{"formula": "AlMnRe", "sg": "I4mm", "xc": "PBEsol+DMFT", "linear specific heat coefficient γ [mJ/(mol K²)]": 6.045}
{"formula": "Ba₂Hf₇O₁₆", "sg": "R3̄", "xc": "r²SCAN", "phonon entropy at 50 K [J/(mol K)]": 38, "phonon entropy at 100 K [J/(mol K)]": 138, "phonon entropy at 200 K [J/(mol K)]": 345, "phonon entropy at 298 K [J/(mol K)]": 522, "phonon entropy at 600 K [J/(mol K)]": 902, "phonon entropy at 1000 K [J/(mol K)]": 1208}
{"formula": "Cr₃S₄", "sg": "R3̄", "case": "at 4 GPa", "xc": "PBEsol+DMFT", "linear specific heat coefficient γ [mJ/(mol K²)]": 13.804}
{"formula": "Al₄Ga₂O₉", "sg": "P3̄c1", "xc": "r2SCAN, harmonic, at constant volume", "Cv (r2SCAN, harmonic, T = 298 K) [J/(mol K)]": 249}
{"formula": "CrS₆Sb₂", "sg": "C2/m", "xc": "r2SCAN+rVV10", "phonon entropy at 50 K [J/(mol K)]": 23.4, "phonon entropy at 100 K [J/(mol K)]": 76.5, "phonon entropy at 200 K [J/(mol K)]": 181.8, "phonon entropy at 298 K [J/(mol K)]": 260.1, "phonon entropy at 600 K [J/(mol K)]": 408.6, "phonon entropy at 1000 K [J/(mol K)]": 522.0}
{"formula": "sodium selenate (Na₂SeO₄)", "sg": "Fddd", "xc": "r²SCAN", "heat capacity at constant volume (50 K) [J/(mol K)]": 31.5, "heat capacity at constant volume (100 K) [J/(mol K)]": 72.1, "heat capacity at constant volume (200 K) [J/(mol K)]": 114.1, "heat capacity at constant volume (298 K) [J/(mol K)]": 134.4, "heat capacity at constant volume (600 K) [J/(mol K)]": 160.3, "heat capacity at constant volume (1000 K) [J/(mol K)]": 168.7}
{"formula": "Ni₃Si₂V", "sg": "P6̄m2", "xc": "PBEsol+DMFT", "linear specific heat coefficient γ [mJ/(mol K²)]": 15.792}
{"formula": "CeN₅Tm₄", "sg": "I4/m", "xc": "r²SCAN", "E_above_hull [meV/atom]": 33, "total DOS at the Fermi energy [per eV per atom]": 0.46, "bare electronic specific heat coefficient γ [mJ/(mol K²)]": 10.8, "theoretical density [g/cm³]": 10.39, "net magnetisation (Tm-4f moments not included) [μB per formula unit]": 0.40}